Compound & Symmetry & Theory & Unit cell volume [Å³] & Number of atoms in the cell \\
\hline
Li3TaO4 & Pmn21 & DFT (PBE) & 186.0 & 16 \\